At the GGA-PBEsol level, Cr2Zr2HfN5 (C2/m) shows a volume of the conventional unit cell of 211.8 Å³ and a number of formula units Z of 2.

According to r²SCAN, Au4ScAs2 (P42/mnm) has a volume of the unit cell (14 atoms) of 268.8 Å³.

According to r²SCAN, ordered Hf0.5Zr0.5O2 (Cmmm) has a unit cell volume (12 atoms) of 151.7 Å³.

According to r²SCAN, CrSi2O5 (Pnma) has a cell volume (32 atoms) of 558.7 Å³.

According to r²SCAN, Ta2AgKSi4O14 (Pc) has a conventional cell volume of 605.0 Å³ and a number of atoms in the cell of 44.

According to r²SCAN, CuPt2Sr2 (Immm) has a cell volume of 227.1 Å³, a number of formula units Z of 2 and a volume per atom of 22.71 Å³.

According to PET-OMat (a learned potential that was trained on PBE), at its own relaxed structure and not DFT's, Heusler AlVMn2 has a cell volume V of 196.8 Å³ and a number of atoms in the cell of 16.

According to HSE, Li2SiO3 (Cmc21) has a unit cell volume (24 atoms) of 235.2 Å³.

At the r²SCAN level, Pb2ZnBeAs4 (I-4) shows a cell volume V of 400.2 Å³ and a number of formula units Z of 2.

At the optB88-vdW level, MoWS4 (P-6m2) shows a cell volume of 109.6 Å³ and a number of formula units Z of 1.

At the GGA-PBEsol level, TiRb4Se4 (P-43m) shows a conventional cell volume of 318.2 Å³, a number of formula units Z of 1 and a volume per atom of 35.35 Å³.

According to GGA-PBEsol, SnAg2BaTe4 (I222) has a cell volume V (Z = 2) of 518.4 Å³ and a volume per atom of 32.40 Å³.

According to r²SCAN, Au5AgMg2 (I4/mmm) has a unit cell volume of 276.5 Å³ and a number of atoms in the cell of 16.

At the GGA-PBE level, AgTe3 (Im-3m) shows a unit cell volume of 231.7 Å³ and a number of formula units Z of 2.

At the r²SCAN level, chalcopyrite Ga0.5Al0.5As shows a unit cell volume of 365.1 Å³ and a number of atoms in the cell of 16.

At the GGA-PBEsol level, Al5Co4Mn (P4/mmm) shows a volume of the unit cell (10 atoms) of 114.9 Å³.